First-principles data

We ran vdW-DF-C09 on zinc-blende CdTe in F-43m and found that its conventional cell volume is 276.3 Å³ and its number of formula units Z is 4.

When Sc₂HfS₄ in #12 is calculated with r2SCAN+rVV10, the conventional cell volume is 271.2 Å³ and the number of atoms in the cell is 14.

We ran r2SCAN+rVV10 on NaCu4P2 in R-3m and found that its conventional cell volume (hexagonal axes) is 309.5 Å³, its number of atoms in the cell is 21 and its volume per atom is 14.74 Å³.

When Na₃I₂Cl in #15 is calculated with PBEsol, the conventional cell volume is 701.9 Å³ and the number of atoms in the cell is 24.

When Ag₁₀AlCd in #12 is calculated with MACE-MPA-0 (machine-learned potential), the conventional cell volume is 431.4 Å³, the number of formula units Z is 2 and the volume per atom is 17.98 Å³.

We ran r2SCAN on Sc₂TiN₃ in #139 and found that its conventional cell volume is 127.9 Å³ and its number of atoms in the cell is 12.

We ran SCAN on zircon-type ScPO4 in I41/amd and found that its conventional cell volume is 250.3 Å³ and its number of atoms in the cell is 24.

We ran SOGGA11 on Ba₄Mg₂PtAuSn₄ in #44 and found that its conventional cell volume is 855.9 Å³ and its number of atoms in the cell is 24.

When BiTa₇O₁₉ in #188 is calculated with r2SCAN, the conventional cell volume (54 atoms) is 673.4 Å³.

We ran CHGNet 0.3.0 (machine-learned potential) on GaAlAs₂ in #156 and found that its conventional cell volume is 94.72 Å³ and its number of atoms in the cell is 4.

When Cu7Zn in P2/m is calculated with PET-OMAD-S (machine-learned potential), the conventional cell volume is 92.47 Å³ and the number of atoms in the cell is 8.

We ran rVV10 on TaNbSn₂Se₆Te₂ in #156 and found that its conventional cell volume is 629.5 Å³, its number of formula units Z is 2 and its volume per atom is 26.23 Å³.

We ran r2SCAN on TlAgHg2Si2O2F12 in P1 and found that its conventional cell volume (20 atoms) is 244.4 Å³.

When Cd₂OTe in #122 is calculated with r2SCAN, the conventional cell volume is 380.6 Å³ and the number of atoms in the cell is 16.

When Ni(CN)₂ in #12 is calculated with r2SCAN, the conventional cell volume is 304.0 Å³ and the number of formula units Z is 4.

When NiTaO(PO4)2 in Pnma is calculated with r2SCAN+U, the conventional cell volume (Z = 4) is 698.4 Å³.